Compound; Symmetry; Case; Theory; Remark; Result
monoclinic BaVO2(AsO4); P2_1/c; -; r2SCAN meta-GGA; -; "1D u_rms(Ba) at 0 K 0.039 Å; 1D u_rms(V) at 0 K 0.040 Å; 1D u_rms(As) at 0 K 0.037 Å; 1D u_rms(O) at 0 K 0.062 Å"
YZr2Co2; I4/mmm; -; r2SCAN meta-GGA; -; "plasma frequency 3.27 eV; r.m.s. Fermi speed 3.80 ×10⁵ m/s; ρ0λ product 18.5 ×10⁻¹⁶ Ω m²; minimum plasma frequency 3.01 eV; highest plasma frequency ωp in any direction 3.40 eV; ρ0λ along the best axis 17.7 ×10⁻¹⁶ Ω m²"
orthorhombic BaP4Te2; Pnma; H_i defect; r²SCAN+rVV10 with HSE06 band edges; further charges may be stable; "charge-state transition level (-1/+1) referenced to the VBM 0.97 eV; charge-state transition level (-1/+1) under the CBM 0.74 eV"
TlBa6I5; C2/m; -; r²SCAN+rVV10; -; "mean net atomic charge of Tl from Bader analysis -2.28 e; mean net atomic charge of Ba from Bader analysis 1.21 e; mean net atomic charge of I from Bader analysis -0.99 e"